Calculated properties

With PBE+rVV10L, we obtain for hcp Mg (P63/mmc) (remark: doubtful) a mean Fermi velocity of 9.227 10⁵ m/s.
With r2SCAN meta-GGA, we obtain for Ga-I (remark: doubtful) a mean Fermi velocity of 8.264 10⁵ m/s.
Calculations on In2NSb (R3m) with r²SCAN+SOC (remark: doubtful) yield a mean Fermi velocity of 4.773 10⁵ m/s.
With DFT (PBEsol), we obtain for L12 Pd3Ti (uniaxial strain ε = +0.8% along [001]) a mean Fermi velocity of 2.519 10⁵ m/s, a Drude plasma energy (mean over directions) of 2.621 eV, a Drude plasma energy (in the basal plane) of 2.602 eV, a Drude plasma energy (along c) of 2.658 eV, a resistivity times mean free path, ρλ (mean over directions) of 31.98 10⁻¹⁶ Ω m² and a resistivity times mean free path, ρλ (in the basal plane) of 32.19 10⁻¹⁶ Ω m².
With DFT (PBEsol), we obtain for the Hf-Au-Zn compound HfAu2Zn (Fm-3m) (remark: doubtful) a mean Fermi velocity of 7.277 10⁵ m/s.
Calculations on AgAl3 (Pm-3m) (on the lattice of CuAl3) with r2SCAN meta-GGA (remark: doubtful) yield a mean Fermi velocity of 13.19 10⁵ m/s.
Calculations on Ba (Im-3m) (external pressure of 3 GPa) with r2SCAN meta-GGA yield a mean Fermi velocity of 4.853 10⁵ m/s, a Drude plasma energy (mean over directions) of 3.900 eV and a resistivity times mean free path, ρλ (mean over directions) of 17.17 10⁻¹⁶ Ω m².
Calculations on HfN (hafnium nitride) (P63/mmc) (at the lattice parameters of NbN) with DFT (PBE) (remark: doubtful) yield a mean Fermi velocity of 5.324 10⁵ m/s.